Simulation summary

We ran DFT (r2SCAN) on orthorhombic rubidium silver copper fluoride (Rb2AgCuF8) (Immm) and found that its unit cell volume is 378.7 Å³ and its number of formula units Z is 2.
When K2TeI2Br2 (Fmmm) is calculated with DFT-PBEsol, the cell volume V is 1060 Å³, the number of formula units Z is 4 and the volume per atom is 37.87 Å³.
When tetragonal plutonium nickel silicide (PuNi2Si2) (I4/mmm) is calculated with DFT (r2SCAN), the cell volume V (Z = 2) is 150.1 Å³ and the volume per atom is 15.01 Å³.
We ran hybrid DFT (HSE06) on rhombohedral intermetallic LaMgAuAg (R3m) and found that its unit cell volume (hexagonal axes, Z = 3) is 287.0 Å³.
When cubic calcium tin fluoride (CaSnF6) (Fm-3m) is calculated with DFT (r2SCAN), the volume of the unit cell (Z = 4) is 598.4 Å³.
When MgGe2O5 (Pnma) is calculated with DFT (r2SCAN), the volume of the unit cell (32 atoms) is 380.5 Å³ and the volume per atom is 11.89 Å³.
We ran PET-OMat-S (machine-learned potential) on orthorhombic Pb4SSe2Te (Pmm2) and found that its volume of the conventional unit cell is 248.5 Å³, its number of atoms in the cell is 8 and its volume per atom is 31.06 Å³.
We ran hybrid DFT (HSE06) on tetragonal intermetallic MoRh3Al2 (P4/mmm) and found that its conventional cell volume (6 atoms) is 80.65 Å³.
When L12 Pt3In is calculated with DFT-PBE, the unit cell volume (4 atoms) is 66.37 Å³.
When Ca6Cu3N5 (P42mc) is calculated with DFT (r2SCAN), the volume of the conventional unit cell is 462.0 Å³ and the number of formula units Z is 2.
When orthorhombic intermetallic LaPdGaAl2 (Imm2) is calculated with DFT (r2SCAN), the volume of the conventional unit cell is 202.8 Å³, the number of formula units Z is 2 and the volume per atom is 20.28 Å³.
We ran PET-MAD-S 1.6+D3(BJ) (machine-learned potential) on tetragonal Cd3SeTe2 (I-4m2) and found that its volume of the unit cell is 389.1 Å³ and its number of atoms in the cell is 12.
When orthorhombic IrSeBr (Pmmn) is calculated with DFT (LDA), the unit cell volume is 134.3 Å³ and the number of formula units Z is 2.
We ran r²SCANh on Mg5ZnN4 (Pmmn) and found that its unit cell volume is 241.2 Å³ and its number of atoms in the cell is 20.
We ran WC on Rh (I4/mmm) and found that its cell volume is 27.97 Å³ and its number of atoms in the cell is 2.
When tetragonal Ag2CuAsSe4 (I-4) is calculated with r²SCAN+D3(BJ), the cell volume (Z = 2) is 381.8 Å³.